When Ru2Nd2O7 (Fd-3m) is calculated with r2SCAN, the phonon free energy at 50 K is 62 meV/atom, the phonon free energy at 100 K is 60 meV/atom, the phonon free energy at 200 K is 51 meV/atom, the phonon free energy at 298 K is 34 meV/atom, the phonon free energy at 600 K is -56 meV/atom and the phonon free energy at 1000 K is -230 meV/atom.
When Rb3P6N11 (P4132) is calculated with r2SCAN, the phonon free energy at 50 K is 102 meV/atom, the phonon free energy at 100 K is 100 meV/atom, the phonon free energy at 200 K is 91 meV/atom, the phonon free energy at 298 K is 78 meV/atom, the phonon free energy at 600 K is 7 meV/atom and the phonon free energy at 1000 K is -137 meV/atom.
We ran r2SCAN on scheelite-type VHoO4 and found that its phonon free energy at 50 K is 72 meV/atom, its phonon free energy at 100 K is 70 meV/atom, its phonon free energy at 200 K is 62 meV/atom, its phonon free energy at 298 K is 46 meV/atom, its phonon free energy at 600 K is -38 meV/atom and its phonon free energy at 1000 K is -204 meV/atom.
We ran r2SCAN+rVV10 on AsSeS (P21) and found that its phonon free energy at 50 K is 30 meV/atom, its phonon free energy at 100 K is 24 meV/atom, its phonon free energy at 200 K is 0.0 meV/atom, its phonon free energy at 298 K is -35 meV/atom, its phonon free energy at 600 K is -184 meV/atom and its phonon free energy at 1000 K is -440 meV/atom.